Computed values

Sm3MnAlS7 (P63, #173), T = 300 K / r2SCAN meta-GGA / lattice thermal conductivity along the a axis: 1.6 W/(m·K) / lattice thermal conductivity κ$_{l}$ in the b direction: 1.6 W/(m·K) / c-axis lattice thermal conductivity: 2.4 W/(m·K)
Ti$_{2}$V(PO$_{4}$)$_{3}$ (R$\bar{3}$c, #167) / r²SCAN+U (remark: has imaginary modes; without LO-TO splitting) / top zone-centre optical mode: 1075 cm^-1
kesterite Cu$_{2}$BeSnSe$_{4}$, Cu vacancy defect, site at 0 0 0, multiplicity 2, Wyckoff letter a / r²SCAN with HSE06 band edges / (0/-) acceptor level above the valence band: 0.06 eV / (0/-) acceptor level below the conduction band: 1.14 eV
Ag$_{7}$AsSe$_{2}$S$_{4}$ (P2$_{1}$3, #198) / r2SCAN meta-GGA / incompressibility: 47 GPa
HfZrSi$_{2}$O$_{8}$ (I$\bar{4}$m2, #119) / r2SCAN meta-GGA / conduction-band Fröhlich electron–phonon coupling constant: 4.22 / electron polaron binding energy: 357 meV / Fröhlich α (holes): 4.07 / hole polaron stabilization energy: 343 meV / average energy of the polar longitudinal-optic modes: 79 meV
CaLa4Ru2 (P21/m) / r2SCAN meta-GGA / mean atomic volume: 32 A^3/atom
Ba2MgSb2 (Cmc21) / r²SCAN and r²SCAN+rVV10 / ion-clamped dielectric constant: 8.66 / ionic contribution to the dielectric constant: 6.19 / refractive index: 2.94 / birefringence: 0.115 / below-gap reflectance: 0.243 / electronic polarisability: 32.7 Å³ per formula unit
Ti$_{6}$As$_{2}$O (C2/m, #12) / r2SCAN meta-GGA / shear modulus: 80.1 GPa / modulus of elasticity in tension: 206 GPa / ν: 0.28 / calculated density: 5.73 g/cm^3 / bulk modulus (K): 158 GPa / elastic anisotropy index Aᵁ: 0.16